crystal, space group, case, method, result
ThSbTe2, Cmcm, "wavelength: 800, thickness: 10", DFT (PBEsol), smallest principal value of ħω_p 0.58 eV; R(800 nm) 50 %; quasi-static Q_LSPR (−ε1/ε2) at 800 nm 0.00; CIE 1976 lightness (L*) 74; red–green coordinate a* 0.00; CIE 1976 colour parameter b* 4
As2BaHf, "P63/mmc, hexagonal", -, r²SCAN+rVV10, smallest principal value of ħω_p 1.84 eV; solar absorptance of a flat surface 60 %; quasi-static Q_LSPR (−ε1/ε2) at 633 nm 0.00; R(633 nm) 41 %; luminous transmittance in daylight (10 nm film) 37 %; absolute reflectance anisotropy between polarizations at 633 nm 15 points
IrPRe, "F-43m, cubic", "wavelength: 450, thickness: 10", DFT (PBEsol), smallest principal value of ħω_p 8.22 eV; R(450 nm) 53 %; quasi-static Q_LSPR (−ε1/ε2) at 450 nm 0.56; CIE 1976 lightness (L*) 90; red–green coordinate a* -6; CIE 1976 colour parameter b* 22
Al2MgPt2, "P-3m1, trigonal", "wavelength: 633, thickness: 10", DFT (PBEsol), smallest principal value of ħω_p 5.98 eV; intermediate-to-maximum principal plasma frequency ratio 1; R(633 nm) 50 %; quasi-static Q_LSPR (−ε1/ε2) at 633 nm 0.34; CIE 1976 lightness (L*) 70; red–green coordinate a* 9